| Crystal | Space group | Theory | Result |
|---|---|---|---|
| alpha-quartz-type GaAsO4 | P3121 | r2SCAN | bulk modulus 38 GPa |
| CoNi4Al3 | #65 | r2SCAN | net magnetic moment 0.00 μB/atom |